r2SCAN+DMFT at 600 K with a fixed double counting, paramagnetic predicts that MnFe (R-3m) (double counting: fixed, kelvin: 600) has a DMFT gap in the paramagnetic phase of 0.0 eV and a largest instantaneous local magnetic moment along one axis from DMFT of 3.13 μ_B.
r2SCAN+DMFT at 600 K with a fixed double counting, paramagnetic predicts that MoMnRu6 (P-6m2) (double counting: fixed, bands: r2scan, kelvin: 600) has a DMFT gap in the paramagnetic phase of 0.0 eV, a m*/m_band (DMFT) of 1.30, a Sommerfeld coefficient γ per formula unit from DMFT of 24.8 mJ/(mol K²), a long-time local moment from DMFT of 0.78 μ_B and an instantaneous local moment (DFT+DMFT) of 2.31 μ_B.
r2SCAN+DMFT at 600 K with a fixed double counting, paramagnetic gives MoSi (P4/nmm) a DMFT gap in the paramagnetic phase of 0.0 eV, a m*/m_band (DMFT) of 1.08, a Sommerfeld coefficient γ per formula unit from DMFT of 1.4 mJ/(mol K²), a largest instantaneous local magnetic moment along one axis from DMFT of 1.70 μ_B and a largest PM-state long-lived site magnetic moment along one axis calculated with DMFT of 0.05 μ_B.
PBEsol+DMFT at 600 K with a fixed double counting, paramagnetic gives MnB3 (P-6m2) (double counting: fixed, bands: pbesol, kelvin: 600) a DMFT gap in the paramagnetic phase of 0.0 eV, a m*/m_band (DMFT) of 1.33, a Sommerfeld coefficient γ per formula unit from DMFT of 3.5 mJ/(mol K²), a largest PM-state long-lived site magnetic moment along one axis calculated with DMFT of 0.22 μ_B and a largest instantaneous local magnetic moment along one axis from DMFT of 1.86 μ_B.
r2SCAN+DMFT at 600 K with a fixed double counting, paramagnetic gives Sc2Mn3Si (C2) (double counting: fixed, bands: r2scan, kelvin: 600) a DMFT gap in the paramagnetic phase of 0.0 eV and a largest instantaneous local magnetic moment along one axis from DMFT of 2.43 μ_B.
r2SCAN+DMFT at 600 K with a fixed double counting, paramagnetic predicts that Li23PdTe12 (Pmm2) (double counting: fixed, bands: r2scan, kelvin: 600) has a DMFT gap in the paramagnetic phase of 0.0 eV, a m*/m_band (DMFT) of 1.20, a Sommerfeld coefficient γ per formula unit from DMFT of 12.9 mJ/(mol K²), a largest PM-state long-lived site magnetic moment along one axis calculated with DMFT of 0.20 μ_B and a largest instantaneous local magnetic moment along one axis from DMFT of 0.72 μ_B.
r2SCAN+DMFT at 600 K, paramagnetic gives CsFeMoO5 (Pnma) (double counting: following, kelvin: 600) a DMFT gap in the paramagnetic phase of 2.5 eV, a largest PM-state long-lived site magnetic moment along one axis calculated with DMFT of 4.60 μ_B and a largest instantaneous local magnetic moment along one axis from DMFT of 4.64 μ_B.
r2SCAN+DMFT at 600 K with J = 0 eV and a fixed double counting, paramagnetic predicts that B19 MoIr (Pmma) (j: 0.0, double counting: fixed, bands: r2scan, kelvin: 600) has a DMFT gap in the paramagnetic phase of 0.0 eV, a m*/m_band (DMFT) of 1.06, a Sommerfeld coefficient γ per formula unit from DMFT of 3.2 mJ/(mol K²), a largest PM-state long-lived site magnetic moment along one axis calculated with DMFT of 0.03 μ_B and a largest instantaneous local magnetic moment along one axis from DMFT of 1.62 μ_B. Measurements on MoIr (Pmma) find a band gap of 0 eV (a metal, no gap).
r2SCAN+DMFT at 600 K with a fixed double counting, paramagnetic gives FeAlGe (Fddd) a DMFT gap in the paramagnetic phase of 0.0 eV, a largest instantaneous local magnetic moment along one axis from DMFT of 1.78 μ_B and a largest PM-state long-lived site magnetic moment along one axis calculated with DMFT of 0.73 μ_B.
r2SCAN+DMFT at 600 K with a fixed double counting, paramagnetic gives Y2Ru2Al (Immm) a DMFT gap in the paramagnetic phase of 0.0 eV, a m*/m_band (DMFT) of 1.08, a Sommerfeld coefficient γ per formula unit from DMFT of 7.9 mJ/(mol K²), a largest instantaneous local magnetic moment along one axis from DMFT of 1.43 μ_B and a largest PM-state long-lived site magnetic moment along one axis calculated with DMFT of 0.07 μ_B.
PBEsol+DMFT at 600 K with U = 5.5 eV, paramagnetic gives RbAgF3 (Pm-3m) (u: 5.5, double counting: following, kelvin: 600) a DMFT gap in the paramagnetic phase of 1.2 eV, a largest PM-state long-lived site magnetic moment along one axis calculated with DMFT of 0.90 μ_B and a largest instantaneous local magnetic moment along one axis from DMFT of 0.94 μ_B.
r2SCAN+DMFT at 600 K with a fixed double counting, paramagnetic gives Ca2NiRh5B2 (P4/mbm) (double counting: fixed, bands: r2scan, kelvin: 600) a DMFT gap in the paramagnetic phase of 0.0 eV, a largest PM-state long-lived site magnetic moment along one axis calculated with DMFT of 0.37 μ_B and a largest instantaneous local magnetic moment along one axis from DMFT of 1.14 μ_B.